DFT results

Within DFT-r2SCAN, monoclinic BaAs2O6 (C2/c) is found to have an enthalpy of formation of -1.9 eV/atom.
Within vdW-DF2, cubic Os4LaSb12 (Im-3) is found to have an enthalpy of formation of 0.0 eV/atom.
Mg3Y2Co2 (Cmmm) was studied in DFT-r2SCAN, where its enthalpy of formation equals 0.0 eV/atom.
Within r2SCAN+rVV10, monoclinic Sc2S9 (C2/c) is found to have an enthalpy of formation of -1.0 eV/atom.
L10 CoPt (P4/mmm) was studied in mBEEF, where its enthalpy of formation equals -0.2 eV/atom.
monoclinic NbLa5N6 (C2/m) was studied in DFT-r2SCAN, where its enthalpy of formation equals -1.5 eV/atom.
Within DFT-r2SCAN, hexagonal MnHf3Sc3Sb2 (P-62m) is found to have an enthalpy of formation of -0.5 eV/atom.
Within LAK, tetragonal AgPd3Hf2 (P4mm) (remark: doubtful: it includes the strain energy of another functional's geometry) is found to have an enthalpy of formation of -0.5 eV/atom.
Within DFT-HSE06, YGa4AlN6 (P3m1) (remark: doubtful: it includes the strain energy of another functional's geometry) is found to have an enthalpy of formation of -0.8 eV/atom.
LaY5Au4 (P4/mmm) was studied in DFT-r2SCAN, where its enthalpy of formation equals -0.7 eV/atom.
Within revPBE+D3, C14 Laves phase Fe2Nb is found to have an enthalpy of formation of -0.2 eV/atom. When it is measured, the formation enthalpy is -11.1 kcal/mol (298 K).
Within DFT-r2SCAN, tetragonal Zn3MgLa2Ge4 (P-4m2) is found to have an enthalpy of formation of -0.5 eV/atom.